Calculated properties

crystal; space group; system; theory; remark; result
Cr4Ru; I4/m; (001) biaxial strain, ε = +2%; HSE06; -; lowest optical phonon frequency at Γ (imaginary shown as negative) 164.2 cm⁻¹
Zr5Zn2Al; I4/mmm; -; HSE06; -; ΔHf -0.27 eV atom⁻¹
Ba3FeUSe6; R-3c; -; r2SCAN+rVV10; -; VB1–VB2 splitting in the spin channel of the VBM 0.00 eV
Cs2HfTe3; Cmcm; -; r2SCAN+rVV10; -; "Hf NQCC (absolute value) 680 MHz; highest nuclear quadrupole resonance frequency of hafnium 135 MHz"
beta-indium(II) selenide; P63/mmc; -; r2SCAN+rVV10; -; "elastic shear modulus 15 GPa; Young modulus 38 GPa"
TaNb2C2; Immm; -; PET-MAD-S 1.6 (machine-learned potential); -; lowest optical phonon frequency at Γ (imaginary shown as negative) 122.0 cm⁻¹
Ca2Au2Pb (201) surface; P4/mbm; -; r²SCAN; -; γ_surf 0.65 J/m^2
La2Zn2Sn; P4/mbm; -; r²SCAN; -; computed energy gap 0.00 eV
Sn2TeSe6; C2/m; -; r2SCAN+rVV10; -; "C44 18.2 GPa; C55 24.7 GPa; C66 23.0 GPa; C15 11.8 GPa; C25 7.8 GPa; C35 19.9 GPa"
La3ScSb4; P2/c; -; HSE06; -; bandgap calculated with spin–orbit coupling (SOC) 0.00 eV
Ag2TeF6; R-3; -; r2SCAN+D3(BJ); doubtful; directionally averaged hole effective mass (harmonic mean) 6.012 m₀
InCr5Se8; C2/m; -; r²SCAN; -; "In 5s orbital occupancy per atom 1.8; In 5s-band center vs. VBM (occupied states) -3.81 eV; In 5p orbital occupancy per atom 0.9; Cr 3d orbital occupancy per atom 4.7; Cr 3d-band center vs. VBM (occupied states) -2.37 eV; Se 4p orbital occupancy per atom 4.6"
Ca2CoHfO6; P21/c; -; r2SCAN+U; -; "EFG tensor eigenvalue Vzz for Ca -2.17 ×10²¹ V/m²; Ca quadrupolar asymmetry parameter ηQ 0.45; Ca NQCC (absolute value) 2.14 MHz; highest nuclear quadrupole resonance frequency of calcium 0.449 MHz; EFG tensor eigenvalue Vzz for Co 14.0 ×10²¹ V/m²; Co quadrupolar asymmetry parameter ηQ 0.24"
C6H12BO4N2Br; P1; -; r2SCAN+rVV10; -; valence-band separation Ev1 − Ev2 0.03 eV
Pt9Cu2In; P4/mmm; neutral copper antisite on the platinum site (site 2 of 4), supercell size: 24 atoms; AM05; -; density of states within about 0.4 eV of the Fermi energy 0.850 states/eV per atom
Ba2Cu2CrF12 (1-10) surface; P-1; F-terminated, with F, F and Cu beneath; r²SCAN; -; γ_surf 0.40 J/m^2